Calculated properties

DFT (r2SCAN) predicts that tetragonal Hf$_{12}$TiAl$_3$ in P4/mmm, #123 has an unscreened Drude ħω_p of 2.54 eV, a smallest principal Drude plasma energy ħω_p of 2.15 eV, a lowest volume plasmon energy E$_p$ of 17.28 eV, a plasmonic figure of merit −ε′/ε″ at 633 nm of 0.16, a solar absorptance of an opaque sample of 38 % and a visible transmittance T$_{vis}$ at a film thickness of 10 nm of 20 %.
r²SCAN+rVV10 predicts that Y3Zr2Sb3 in P63/mcm has an unscreened Drude ħω_p of 3.04 eV, a smallest principal Drude plasma energy ħω_p of 2.68 eV, a lowest volume plasmon energy E$_p$ of 15.92 eV, a solar absorptance of an opaque sample of 51 %, a visible transmittance T$_{vis}$ at a film thickness of 10 nm of 35 % and a hyperbolic window width of 0.00 eV.
DFT (r2SCAN) predicts that monoclinic Au$_2$GaSn$_8$ in C2/m, #12 has an unscreened Drude ħω_p of 5.51 eV, a smallest principal Drude plasma energy ħω_p of 4.82 eV, a lowest volume plasmon energy E$_p$ of 13.03 eV, a plasmonic figure of merit −ε′/ε″ at 633 nm of 1.4, a solar absorptance of an opaque sample of 20 % and a visible transmittance T$_{vis}$ at a film thickness of 10 nm of 18 %.
DFT (r2SCAN) gives tetragonal ScZr₂AgN in P4/mmm, #123 an unscreened Drude ħω_p of 3.40 eV, a smallest principal Drude plasma energy ħω_p of 2.68 eV, a lowest volume plasmon energy E$_p$ of 13.03 eV, a solar absorptance of an opaque sample of 50 %, a visible transmittance T$_{vis}$ at a film thickness of 10 nm of 24 % and a hyperbolic window width of 0.00 eV.
DFT (r2SCAN) gives monoclinic Y$_6$CS$_5$ in C2/m, #12 an unscreened Drude ħω_p of 4.46 eV, a smallest principal Drude plasma energy ħω_p of 4.17 eV, a lowest volume plasmon energy E$_p$ of 2.23 eV, a spectral width of the transmission window above the plasmon of 0.00 eV, a plasmonic figure of merit −ε′/ε″ at 633 nm of 1.3 and a solar absorptance of an opaque sample of 42 %.
DFT (r2SCAN) gives orthorhombic Sc$_6$RhIn$_5$ in Cmmm, #65 an unscreened Drude ħω_p of 2.17 eV, a smallest principal Drude plasma energy ħω_p of 1.94 eV, a lowest volume plasmon energy E$_p$ of 12.71 eV, a solar absorptance of an opaque sample of 45 %, a visible transmittance T$_{vis}$ at a film thickness of 10 nm of 27 % and a hyperbolic window width of 0.00 eV.
DFT (r2SCAN) gives Hf15Zr in P-6m2 an unscreened Drude ħω_p of 4.10 eV, a lowest volume plasmon energy E$_p$ of 9.22 eV, a solar absorptance of an opaque sample of 42 %, a visible transmittance T$_{vis}$ at a film thickness of 10 nm of 17 %, a hyperbolic window width of 0.00 eV and a mean ε2 over 800–2500 nm (interband only, no Drude term) of 30.
r²SCAN+rVV10 gives monoclinic SrSb$_5$ in C2/m, #12 an unscreened Drude ħω_p of 5.22 eV, a smallest principal Drude plasma energy ħω_p of 3.31 eV, a lowest volume plasmon energy E$_p$ of 14.42 eV, a plasmonic figure of merit −ε′/ε″ at 633 nm of 0.37, a solar absorptance of an opaque sample of 29 % and a visible transmittance T$_{vis}$ at a film thickness of 10 nm of 17 %.
DFT (r2SCAN) gives Ca3Pt4In7 in C2/m an unscreened Drude ħω_p of 3.90 eV, a smallest principal Drude plasma energy ħω_p of 3.17 eV, a lowest volume plasmon energy E$_p$ of 11.89 eV, a plasmonic figure of merit −ε′/ε″ at 633 nm of 0.76, a solar absorptance of an opaque sample of 32 % and a visible transmittance T$_{vis}$ at a film thickness of 10 nm of 29 %.
DFT (r2SCAN) gives orthorhombic Hf$_3$InC in Cmcm, #63 an unscreened Drude ħω_p of 4.04 eV, a smallest principal Drude plasma energy ħω_p of 2.46 eV, a lowest volume plasmon energy E$_p$ of 16.55 eV, a solar absorptance of an opaque sample of 51 %, a visible transmittance T$_{vis}$ at a film thickness of 10 nm of 27 % and a hyperbolic window width of 0.03 eV.
DFT (r2SCAN) gives tetragonal LaNiAl$_3$ in I4mm, #107 an unscreened Drude ħω_p of 4.49 eV, a smallest principal Drude plasma energy ħω_p of 4.24 eV, a lowest volume plasmon energy E$_p$ of 13.89 eV, a plasmonic figure of merit −ε′/ε″ at 633 nm of 0.09, a solar absorptance of an opaque sample of 42 % and a visible transmittance T$_{vis}$ at a film thickness of 10 nm of 25 %.
DFT (r2SCAN) gives tetragonal BaPt$_2$SnSb in P4/nmm, #129 an unscreened Drude ħω_p of 4.56 eV, a smallest principal Drude plasma energy ħω_p of 3.73 eV, a lowest volume plasmon energy E$_p$ of 12.06 eV, a plasmonic figure of merit −ε′/ε″ at 633 nm of 0.39, a solar absorptance of an opaque sample of 43 % and a visible transmittance T$_{vis}$ at a film thickness of 10 nm of 37 %.
DFT (r2SCAN) gives tetragonal HfCo$_2$B$_2$ in I4/mmm, #139 an unscreened Drude ħω_p of 5.87 eV, a smallest principal Drude plasma energy ħω_p of 4.80 eV, a lowest volume plasmon energy E$_p$ of 20.27 eV, a solar absorptance of an opaque sample of 40 %, a visible transmittance T$_{vis}$ at a film thickness of 10 nm of 21 % and a hyperbolic window width of 0.00 eV.
DFT (r2SCAN) gives V4SiC2As in P-6m2 an unscreened Drude ħω_p of 3.85 eV, a lowest volume plasmon energy E$_p$ of 22.01 eV, a plasmonic figure of merit −ε′/ε″ at 633 nm of 0.02, a solar absorptance of an opaque sample of 43 %, a visible transmittance T$_{vis}$ at a film thickness of 10 nm of 26 % and a hyperbolic window width of 0.00 eV.
DFT (r2SCAN) gives hexagonal HfNi$_6$Ge$_4$ in P$\bar{6}$m2, #187 an unscreened Drude ħω_p of 2.86 eV, a smallest principal Drude plasma energy ħω_p of 2.72 eV, a lowest volume plasmon energy E$_p$ of 18.67 eV, a solar absorptance of an opaque sample of 46 %, a visible transmittance T$_{vis}$ at a film thickness of 10 nm of 25 % and a hyperbolic window width of 0.00 eV.
DFT (r2SCAN) gives orthorhombic AuSb$_2$P in Pmm2, #25 an unscreened Drude ħω_p of 6.81 eV, a smallest principal Drude plasma energy ħω_p of 6.20 eV, a lowest volume plasmon energy E$_p$ of 15.50 eV, a plasmonic figure of merit −ε′/ε″ at 633 nm of 0.53, a solar absorptance of an opaque sample of 28 % and a visible transmittance T$_{vis}$ at a film thickness of 10 nm of 17 %.